DFT results

Task: estimate the PBEsol result for tetragonal ScGaAl2N4 (P-42m, tetragonal).
Answer: ΔEf -1.2 eV/atom

Task: estimate the r²SCAN result for cubic HgF2.
Answer: minimum optical vibrational frequency 192 1/cm and width of the negative-permittivity region between 30 and 330 cm⁻¹ 138 1/cm

Task: estimate the GFN1-xTB (tight binding) result for Bi2TeSe (P3m1) (+1% biaxial strain in the (0001) plane).
Answer: strain-induced change in total energy 1.005 meV per atom and direction-averaged in-plane stress σip (positive for tension) 0.567 GPa

Task: estimate the r²SCAN result for ZrNi2Al3 (P6/mmm).
Answer: magnetic moment per atom 0.0 Bohr magnetons per atom

Task: estimate the PBE result for CsTaTeO6 (Imma).
Answer: magnetic moment per atom 0.0 Bohr magnetons per atom

Task: estimate the PBEsol result for LaSi2 (I4/mmm).
Answer: mass per unit volume 4.409 g/cc, average nearest-neighbour interatomic distance 2.472 Å, unit-cell parameter a 4.250 Å, length of lattice vector c 8.135 Å and first-shell ⟨d⟩ at the Si site 2.232 Å
In experiments on LaSi2 (I41/amd), the density is 5.14 g/cm³ (X-ray).

Q: What does HSE06 give for rhombohedral Rb2Pt3O4 (R-3m, rhombohedral)?
A: The calculated energy gap is 2.8 eV.

Q: What does r2SCAN+D3 give for rhombohedral Sb2Te3 (R-3m)?
A: The mass per unit volume is 6.35 g/cc and the energy relative to competing phases is -36 meV per atom.
In experiments on it, the density is 6.44 g/cm³ (298 K).

Task: estimate the r²SCAN result for tetragonal Na4AgAu (P4/mcc, tetragonal).
Answer: calculated energy gap 0.0 eV

Q: What does PBEsol give for tetragonal InBN2 (P-4m2, tetragonal) (remark: doubtful)?
A: The average electronic part of the relative permittivity is 8.664, the mean phonon thermal conductivity κph at a temperature of 300 K is 38.36 W/mK, the phonon thermal conductivity κph in the plane normal to c at 300 K is 41.83 W/mK, the lattice thermal conductivity in the c direction at 300 K is 31.43 W/mK, the Tr(κL)/3 at 300 K with zero isotopic mass variance is 38.71 W/mK and the long-wavelength refractive index n∞ averaged over polarisation directions is 2.943.

Task: estimate the r²SCAN result for tetragonal NpPt2Si2 (I4/mmm, tetragonal).
Answer: magnetic moment per atom 0.0 Bohr magnetons per atom

Q: What does rev-vdW-DF2 give for rhombohedral Ca2TeI2 (R-3m, rhombohedral)?
A: The magnetic moment per atom is 0.0 Bohr magnetons per atom.